First-principles data

| Formula | Space group | Case | Method | Remark | Result |
|---|---|---|---|---|---|
| Zn(H2PO2)2·H2O | P21/c | - | DFT-r2SCAN | - | single-crystal elastic constant C46 0.2 GPa |
| AgPS | Pnma, orthorhombic | sheared by +4.5% between the [010] and [100] axes | DFT-HSE06 | - | mean nearest-neighbour distance 2.186 Å; shortest bond length from P to its first coordination sphere 2.057 Å; longest P bond length in the first coordination shell 2.444 Å |
| inverse perovskite H3LiSr | Pm-3m, cubic | - | r²SCAN shifted to the HSE06 gap | - | E_onset (direct absorption, α = 10/μm) 4.71 eV; direct contribution to the absorption coefficient at 589 nm 0.00 per μm; ideal PCE at 0.5 μm absorber thickness (direct transitions only) 0.0 % |
| Al2CuNi3Ti2 | P-4m2, tetragonal | - | DFT-PBEsol | without LO-TO splitting | highest Γ-point phonon frequency 344 cm^-1 |
| BiCuOSe | P4/nmm, tetragonal | antisite copper on the bismuth sublattice (Cu_Bi) | r²SCAN with HSE06 band edges | further charges may be stable | zero-phonon line for hole capture in charge state -2 0.76 eV; Franck–Condon shift for hole capture at charge -2 0.24 eV; emission peak energy for radiative hole capture in charge state -2 0.52 eV |
| Pd3Se | Cmcm, orthorhombic | - | DFT-r2SCAN | - | enthalpy of formation -0.19 eV atom⁻¹ |
| amorphous In84Si10Sn6 oxide | - | - | r²SCAN+rVV10 | a learned potential made the glass; this method failed its lab check; its conductivities tend to be low | diffuson thermal conductivity (Allen-Feldman) at 300 K 0.733 W m-1 K-1; D_th at 300 K 0.303 mm²/s |
| F12S2Si | R-3, rhombohedral | - | DFT-HSE06 | - | calculated band gap E_g 7.25 eV |
| SbSc5Te4 | Immm, orthorhombic | - | r²SCAN+rVV10 | - | modulus of rigidity 36.0 GPa; tensile modulus 92.2 GPa; Poisson's ratio ν 0.28; mass density 5.66 g/cm^3; bulk modulus 70.0 GPa; universal elastic anisotropy index 2.2 |
| monolayer W0.5Mo0.5Te2 stacked on monolayer PtTeSe | - | - | HSE06 with r²SCAN's spin-orbit shift | - | calculated band gap of the bottom layer 1.131 eV; calculated band gap of the top layer 1.286 eV |
| Bi3B5O12 | Pnma | Si on B's site, site 4c at 0.2 0.25 0.99 | r²SCAN+rVV10 with HSE06 band edges | - | zero-phonon line for hole capture in charge state 0 3.70 eV; Franck–Condon shift for hole capture at charge 0 1.57 eV; average phonon energy ⟨ħω⟩ for hole trapping at a defect of charge 0 52 meV; Huang–Rhys factor S (lower bound, hole capture, q = 0) 30.4; ΔE_b (classical, nonradiative hole capture, q = 0) 0.73 eV; emission peak energy for radiative hole capture in charge state 0 2.13 eV |
| quartz (O2Si) | P3221, trigonal | complex of carbon substituting for silicon and an interstitial hydrogen atom (C_Si–H_i) | PBE0 | - | binding energy E_b for C_Si^{×} + H_i^{•} ⇌ (C_Si-H_i)^{•} (isolated defects minus complex) 1.18 eV; binding energy E_b for C_Si^{×} + H_i′ ⇌ (C_Si-H_i)′ (isolated defects minus complex) 1.53 eV |
| CdGa4P4S | R3m, rhombohedral | - | DFT-PBEsol | - | lowest optical phonon frequency at Γ (imaginary shown as negative) 42.69 cm^-1; mean high-frequency relative permittivity 9.841; long-wavelength refractive index n_∞ averaged over polarisation directions 3.137 |
| Au3HPd | P4/mmm, tetragonal | start: r²SCAN | G₀W₀@r²SCAN | - | inelastic lifetime τ of 2 eV electrons in the G0W0 approximation 14.5 fs; G0W0 electron inelastic scattering length at 2 eV 18.3 nm; quasihole lifetime at 2 eV from one-shot GW 13.3 fs; G0W0 hole inelastic mean free path at 2 eV 4.2 nm; G0W0 electron inelastic scattering length at 5 eV 3.5 nm |
| Cu2Gd2O2STe | P4mm, tetragonal | - | DFT-r2SCAN | - | valence band effective density of states N_v at 300 K 9.3e+19 cm⁻³; energy separation to the next valence band of the same spin 0.00 eV; absolute VBM↑–VBM↓ separation 0.01 eV |
| BSiTi3 | Cmcm, orthorhombic | - | DFT-PBEsol | - | near-Fermi-level density of states (DOS, window half-width ≈ 0.2 eV) 0.721 states/eV per atom; Voigt–Reuss–Hill shear modulus 48.72 GPa; isotropic Young's modulus in the Voigt–Reuss–Hill (VRH) scheme 131.4 GPa; VRH Poisson's ratio 0.348; isotropic aggregate V_P 6.907 km s⁻¹; polycrystalline shear wave velocity 3.335 km s⁻¹ |